Computed values

## tetragonal SnO (001)/rhombohedral La2GeI2 (0001) heterojunction
r²SCAN+rVV10 with HSE06 band edges results
valence offset (film less substrate): 0.44 eV
conduction offset (film less substrate): 0.05 eV

## interstitial H atom at the interface between C54-TiSi2(311) and the Si(111) substrate, sheet concentration of 1.3×10¹⁴ atoms/cm²
hybrid DFT (HSE06) results
remark: the contact is strongly strained; an idealized interface; the same calculation in r2SCAN failed its lab check
energy relative to the main interface site (as an interstitial, in the interior of Si): 1.56 eV
energy relative to the main interface site (as an interstitial, in the interface): 0.00 eV
energy relative to the main interface site (as an interstitial, in the interior of C54-TiSi2): 0.24 eV

## HfCuGa2 in Cmcm
DFT (r2SCAN) results
states at Fermi level with spin-orbit coupling: 0.43 per eV per atom

## Ru7Co in Fm-3m
HSE03 results
density of states within about 0.2 eV of the Fermi level: 0.845 states/eV per atom
elastic constant C11: 566.5 GPa
elastic constant C12: 228.6 GPa

## SrRuRhAs2 in I-4m2
hybrid DFT (HSE06) results
lowest optical phonon at the zone centre (negative if imaginary): 93.16 cm⁻¹

## (100) RbNa2AuO2 surface in Pnnm, 11.2 Å thick layer
hybrid DFT (HSE06) results
computed smallest direct gap: 2.383 eV

## ZnSnF6 in R-3, (0001)-plane biaxial strain: +1.5%
DD-RSH-CAM results
computed smallest direct gap: 10.77 eV

## PtTe2 on SiGe(001)
DFT (r2SCAN) results
interface energy: 0.65 J/m²

## ScIr2Zn in P4/mmm
DFT (r2SCAN) results
interband ε2 (0.5 eV): 47
interband ε2 (0.75 eV): 24
interband ε2 (1 eV): 28
interband ε2 (1.25 eV): 47
interband ε2 (1.5 eV): 40
interband ε2 (2 eV): 21

## RbBa2Os3O12 in R-3m
hybrid DFT (HSE06) results
computed band gap: 0.00 eV

## CaPtCuGa2 in P4/nmm
DFT (r2SCAN) results
reflectance (450 nm): 67 %
reflectance (550 nm): 63 %
reflectance (633 nm): 70 %
reflectance (650 nm): 71 %

## Ni2CuZn in P4/mmm
DFT (r2SCAN) results
density: 9.08 g/cm³
energy above competing phases: 25 meV/atom
cohesive energy: 3.77 eV/atom
states at Fermi level: 0.65 per eV per atom

## YTaN2O in P4mm, at 5 gigapascals
DFT (r2SCAN) results
hole mass (harmonic mean over directions): 0.456 m_e

## Ge2ON2 in Cmc21, point defect O_N, in equilibrium with the host's decomposition products
r²SCAN with HSE06 band edges results
formation energy with Fermi level at valence band top (charge +1): -1.77 eV
formation energy with Fermi level at valence band top (charge -1): 5.84 eV

## Cr4WF12 in I4/mmm
r²SCAN+U results
shear modulus: 24.5 GPa
Young's modulus: 64.9 GPa
Poisson ratio: 0.33
density: 4.04 g/cm³
hydrostatic bulk modulus: 61.1 GPa
universal anisotropy index: 7.1

## Ca2Mg(PO4)2·2H2O in P-1
r²SCAN with HSE06 band edges results
remark: only lower bounds
p type limit above valence band: 1.58 eV
n type limit below conduction band: 3.31 eV

## ilmenite CdSnO3, ε_[11-20] = +1.5%, uniaxial
DFT (PBEsol) results
remark: doubtful
mean electronic relative permittivity: 5.046
long-wavelength refractive index (mean over directions): 2.246

## Cu2ZnSiTeS3 in Cm, conduction electrons
HSE06 + SOC results
Seebeck coefficient at 600 K (doping 1e+18 per cm³): -445 μV/K
Seebeck coefficient at 600 K (doping 1e+19 per cm³): -259 μV/K
Seebeck coefficient at 600 K (doping 1e+20 per cm³): -126 μV/K

## Zr2Co2Ag in Immm, (001)-plane biaxial strain: -1.5%
EAM (force field) results
remark: doubtful: it relaxed to a cell whose proportions differ from the given one's by over 8%
lowest optical phonon at the zone centre (negative if imaginary): 35.27 cm⁻¹

## Sc4Pd3Ga in R-3m
DFT (r2SCAN) results
elastic constant (C11): 172 GPa
elastic constant (C12): 86.2 GPa
elastic constant (C13): 77.8 GPa
elastic constant (C33): 179 GPa
elastic constant (C44): 40.7 GPa
elastic constant (C14): -5.3 GPa

## LaTiSbO6 in P312
DFT (r2SCAN) results
remark: without LO-TO splitting
highest zone-center phonon: 680 cm-1

## Ag2Ga2TeSe3 in C2
r²SCAN+rVV10 results
nearest neighbours (Ga–Se): 2.42 Å
nearest neighbours (Ga–Te): 2.60 Å
nearest neighbours (Ag–Se): 2.63 Å

## rock salt HfC in Fm-3m
phonons alone in PBEsol, at 300 K results
mean free path of electrons at 300 K: 24.2 nm

## Rb3Be2F8 in R-3m
DFT (r2SCAN) results
absorption of a small sphere in water (400 to 700 nm): 2.2 μm²/μm³
absorption of a small sphere in water (700 to 1350 nm): 2.5 μm²/μm³